DFT results

hybrid DFT (HSE06) predicts that a S substitutional on P complexed with a Zn substitutional on In in ZB indium phosphide has a binding energy for S_P^• + Zn_In′ -> (S_P-Zn_In)^× (isolated defects minus complex) of 0.45 eV.

DFT (r2SCAN) gives a S substitutional on O complexed with interstitial Na in alpha-quartz silica (space group P3221) (remark: S_O–Na_i(+3) may not be converged; the host may rearrange around S_O–Na_i(+3); S_O(+2) may not be converged; the host may rearrange around S_O(+2)) a binding energy for S_O^•• + Na_i^• -> (S_O-Na_i)^••• (isolated defects minus complex) of -1.74 eV.

hybrid DFT (HSE06) predicts that a Ga substitutional on Ti complexed with a Nb substitutional on Ti in rutile titanium dioxide (space group P42/mnm) (remark: sensitive to the host's soft mode) has a binding energy for Ga_Ti^× + Nb_Ti^• -> (Ga_Ti-Nb_Ti)^• (isolated defects minus complex) of 0.01 eV, a binding energy for Ga_Ti′ + Nb_Ti^• -> (Ga_Ti-Nb_Ti)^× (isolated defects minus complex) of 0.00 eV and a binding energy for Ga_Ti′ + Nb_Ti^× -> (Ga_Ti-Nb_Ti)′ (isolated defects minus complex) of 0.09 eV.

hybrid DFT (HSE06) gives a substitutional Zn atom complexed with interstitial C in c-silicon (remark: Zn_Si–C_i can rearrange into a lower defect) a binding energy for EF at the CBM (isolated defects minus complex) of 0.77 eV.

hybrid DFT (HSE06) predicts that a Ti substitutional on Zr complexed with interstitial F in monoclinic zirconia (remark: Ti_Zr–F_i can rearrange into a lower defect; F_i can rearrange into a lower defect) has a binding energy for EF at midgap (isolated defects minus complex) of 0.19 eV and a binding energy for EF at the CBM (isolated defects minus complex) of -0.08 eV.

hybrid DFT (HSE06) predicts that a P substitutional on C complexed with a Si-site vacancy in 4H-silicon carbide (space group P63mc) (remark: P_C–v_Si(0) can rearrange into a lower defect; P_C–v_Si can rearrange into a lower defect; v_Si can rearrange into a lower defect) has a binding energy for P_C^• + V_Si′ -> (P_C-V_Si)^× (isolated defects minus complex) of 2.66 eV.

hybrid DFT (HSE06) predicts that a N substitutional on O complexed with interstitial H in monoclinic gallium oxide has a binding energy for EF at midgap (isolated defects minus complex) of 1.15 eV, a binding energy for EF at the CBM (isolated defects minus complex) of 1.53 eV and a binding energy for neutral defects (isolated defects minus complex) of 3.24 eV.

hybrid DFT (HSE06) gives P on Si's site next to P on Si's site in ZrSiO4 (space group I41/amd) a binding energy for EF at the VBM (isolated defects minus complex) of -0.24 eV, a binding energy for EF at midgap (isolated defects minus complex) of -0.24 eV and a binding energy for neutral defects (isolated defects minus complex) of 0.95 eV.